Calculated properties

We ran PBEsol on BAlP2 in P3m1 and found that its unit cell volume is 63.14 Å³, its number of formula units Z is 1 and its volume per atom is 15.79 Å³.
When SnGe7Pb4 in P3m1 is calculated with PBEsol, the unit cell volume is 351.7 Å³ and the number of formula units Z is 1.
We ran r2SCAN on tetragonal Cs3CdBr5 in I4/mcm and found that its unit cell volume (36 atoms) is 1486 Å³.
When tetragonal AuBr in P4_2/ncm is calculated with MACE-MPA-0+D3(BJ) (machine-learned potential), the unit cell volume (Z = 4) is 219.6 Å³ and the volume per atom is 27.45 Å³.
We ran vdW-DF-cx on cubic LiZrRuAs in F-43m and found that its unit cell volume (16 atoms) is 240.0 Å³.
When monoclinic C10H6Cl4CuI2N2 in C2/m is calculated with r2SCAN+rVV10, the unit cell volume (Z = 4) is 1558 Å³ and the volume per atom is 15.58 Å³.
When monoclinic Cd2Ga3P3Se2 in C2 is calculated with r2SCAN+rVV10, the unit cell volume is 461.2 Å³ and the number of formula units Z is 2.
We ran PBEsol on MoW3Rh8 in Pm and found that its unit cell volume is 168.6 Å³ and its number of atoms in the cell is 12.
We ran r2SCAN on trigonal CsInBiH in P3m1 and found that its unit cell volume is 134.8 Å³ and its number of formula units Z is 1.
When tetragonal Mg4Ta2Pd3Ir3 in P4/mmm is calculated with optPBE-vdW, the unit cell volume (Z = 1) is 191.5 Å³.
When Li2HOCl in P4mm is calculated with SevenNet-l3i5+D3(BJ) (machine-learned potential), the unit cell volume (Z = 1) is 54.62 Å³ and the volume per atom is 10.92 Å³.
We ran r2SCAN on tetragonal LaPdPb2Si in I4mm and found that its unit cell volume (Z = 2) is 247.2 Å³.